- Mn2Si(P2O7)2 [No. 15]: r²SCAN+U elastic constant (C46) 2.6 GPa
- titanite-type CaAlTaO5: r2SCAN elastic constant (C44) 43.5 GPa, elastic constant (C55) 104 GPa, elastic constant (C66) 17.4 GPa, elastic constant (C15) 49.0 GPa, elastic constant (C25) 9.1 GPa, elastic constant (C35) -18.0 GPa
- HoPdIn [P-62m]: r2SCAN elastic constant (C11) 139 GPa, elastic constant (C12) 84.4 GPa, elastic constant (C13) 83.0 GPa, elastic constant (C33) 112 GPa, elastic constant (C44) 46.0 GPa
- Ba2MgB2S6 [No. 12]: r2SCAN elastic constant (C46) 4.3 GPa
- SrB2S4 [No. 9]: r2SCAN elastic constant (C11) 50.6 GPa, elastic constant (C12) 27.7 GPa, elastic constant (C13) 27.8 GPa, elastic constant (C22) 54.9 GPa, elastic constant (C23) 26.1 GPa, elastic constant (C33) 96.3 GPa
- Y4Cu2In5 [No. 10]: r2SCAN elastic constant (C44) 48.6 GPa, elastic constant (C55) 29.4 GPa, elastic constant (C66) 54.7 GPa, elastic constant (C15) -7.5 GPa, elastic constant (C25) -0.2 GPa, elastic constant (C35) 5.1 GPa
- Cu3HfTe4 [No. 215]: r²SCAN+rVV10 elastic constant (C11) 60.5 GPa, elastic constant (C12) 25.5 GPa, elastic constant (C44) 18.6 GPa
- Sr3Fe2Cu2As4 [No. 13]: r2SCAN elastic constant (C11) 111 GPa, elastic constant (C12) 34.2 GPa, elastic constant (C13) 34.9 GPa, elastic constant (C22) 130 GPa, elastic constant (C23) 38.7 GPa, elastic constant (C33) 132 GPa